Formula	Symmetry	Case	Method	Remark	Electron effective mass [electron masses]
K2CdVCl6	Fm-3m	-	r2SCAN+U+rVV10	-	0.71
Ca<sub>6</sub>SSe<sub>3</sub>Te<sub>2</sub>	C2/m, No. 12	-	DFT (PBEsol)	doubtful	0.37
CuVS2	P63/mmc	-	r2SCAN meta-GGA	-	0.32
Br<sub>3</sub>HSi	P6<sub>3</sub>, No. 173	-	DFT-LDA	-	0.82
C8H20N2O4	P-1	-	r2SCAN+rVV10	-	14.00
AsBIn<sub>4</sub>P<sub>2</sub>Sb<sub>2</sub>	Cm, No. 8	-	HSE06 hybrid DFT	doubtful	0.06
K<sub>2</sub>La(NO<sub>3</sub>)<sub>5</sub>·2H<sub>2</sub>O	Fdd2, No. 43	-	r2SCAN meta-GGA	-	19.00
magnesium mercury zinc telluride (Mg<sub>2</sub>HgZn<sub>2</sub>Te<sub>5</sub>)	R3m, No. 160	-	r2SCAN meta-GGA	-	0.10
C11H10O3	P21	-	r2SCAN+rVV10	-	6.80
C<sub>7</sub>H<sub>8</sub>N<sub>4</sub>Te	P2<sub>1</sub>, No. 4	-	r2SCAN+rVV10	doubtful	4.42
selenium	R-3, No. 148	at 1.5 gigapascals	EV93	-	0.44
aluminum fluoride	Pm-3m, No. 221	-	r2SCAN meta-GGA	-	0.58
Sr2LuPaO6	P21/c	-	r2SCAN meta-GGA	-	39.00
CsLiPb2Br6	R3	-	r2SCAN+rVV10	-	0.73
HgMgSTe<sub>3</sub>Zn<sub>2</sub>	Pm, No. 6	-	SOGGA	doubtful: the gap is so narrow that the bands may be inverted	0.06
Cd2HgZn3S6	P3m1	-	r2SCAN meta-GGA	-	0.16